galena (PbS) in Fm-3m, started as rocksalt by HSE06@PBE → calculated energy band gap 0.66 eV; vs measured: band gap = 0.42 eV (NaCl type)